Computed values

Crystal	Symmetry	Case	Method	Remark	Largest ratio of power factor to scattering time at 300 K [×10¹⁰ W/(m K² s)]	Largest ratio of power factor to scattering time at 600 K [×10¹⁰ W/(m K² s)]	Largest ratio of power factor to scattering time at 900 K [×10¹⁰ W/(m K² s)]
Ag2MgGeO4	I-4	electron carriers	r²SCAN + spin-orbit coupling	The undoped crystal's own electrons and holes change the coefficient by 10 μV/K or more up to 10¹⁸ per cm³ at 900 K, and the second set's often at heavier doping and lower temperature too. Those values hang on the gap, and on giving electrons and holes the same relaxation time. r2SCAN usually makes a gap too narrow. HSE06 gives these bands a gap of 1.93 eV	2.3	6.3	11
Cd4TeSe2S	I-42m	electron carriers	HSE06 + spin-orbit coupling	-	1.4	3.8	6.8